When C15H8ClFO2 in P-1, No. 2 is calculated with hybrid DFT (HSE06), the computed E_gap is 3.66 eV.
We ran HLE16 on Mg2Cd2SSe3 in Cm and found that its computed E_gap is 2.66 eV.
We ran hybrid DFT (HSE06) on C8H16Ba2O14 in P-1, No. 2 and found that its computed E_gap is 6.33 eV.
We ran hybrid DFT (HSE06) on a (100)-oriented Ba2InMg6 surface in C2/m, No. 12 (15.9 Å thick) and found that its computed E_gap is 0.00 eV.
When AsCuGa2S2 in I-4m2, No. 119 is calculated with HSE06 with spin-orbit coupling, the computed E_gap is 1.14 eV.
We ran hybrid DFT (HSE06) on AgLiS4Sc2 in Ima2, No. 46 and found that its computed E_gap is 1.83 eV.
When Al2Ga2GeSb2Te in C2, No. 5 is calculated with hybrid DFT (HSE06), the computed E_gap is 1.27 eV.
When C16H16ClNO2S2 in Pc, No. 7 is calculated with r²SCAN+rVV10, the computed E_gap is 2.13 eV.
We ran DD-r²SCANH with spin-orbit coupling on defect chalcopyrite CdAl2S4 in I-4 and found that its computed E_gap is 4.80 eV. As measured, it has a band gap of 4.2 eV (tetragonal, approximate).
We ran hybrid DFT (HSE06) on H4Rb4S3Te in Cm, No. 8 and found that its computed E_gap is 2.15 eV.
We ran hybrid DFT (HSE06) on Cl6SnV2 in C2/m, No. 12 and found that its computed E_gap is 2.93 eV.
When AgScSrTe3 in P21/m, No. 11 is calculated with PBE0, the computed E_gap is 1.74 eV.
When AgCe2LiO2Te2 in P-4m2, No. 115 is calculated with hybrid DFT (HSE06), the computed E_gap is 2.55 eV.
When GaS9SbTb4 in Aea2, No. 41 (r2SCAN-optimized structure) is calculated with G0W0@r²SCAN (remark: 4f levels left out), the computed E_gap is 3.51 eV. In the lab, GaS9SbTb4 (Aea2) shows a band gap of 2.44 eV (orthorhombic).
When C6H5O3PSn in Cc, No. 9 is calculated with hybrid DFT (HSE06), the computed E_gap is 4.58 eV.
We ran DFT (r2SCAN) on Ge3N4Zn3 in Pc, No. 7 and found that its computed E_gap is 0.00 eV.
When Ga4O7Sr in C2/c, No. 15 is calculated with hybrid DFT (HSE06), the computed E_gap is 4.36 eV.
We ran DFT (r2SCAN) on MoGa4 in Im-3m and found that its computed E_gap is 0.00 eV.
We ran hybrid DFT (HSE06) on a (001)-oriented Al12Co surface in Im-3, No. 204 (7.4 Å thick) and found that its computed E_gap is 0.00 eV.
When C18H10Br2N2O4 in P21/c is calculated with r²SCAN+rVV10, the computed E_gap is 1.31 eV.
When CaCu in R-3m, No. 166 is calculated with hybrid DFT (HSE06), the computed E_gap is 0.00 eV.
When Ag2BaGeS3Se in P1, No. 1 is calculated with hybrid DFT (HSE06), the computed E_gap is 1.46 eV.
When KPZn in P-6m2, No. 187 is calculated with DFT (LDA), the computed E_gap is 0.61 eV.
We ran hybrid DFT (HSE06) on Ca2O4Sn in P42/ncm, No. 138 and found that its computed E_gap is 4.77 eV. Measurements on Ca2O4Sn (Pbam) find a band gap of 5.05 eV.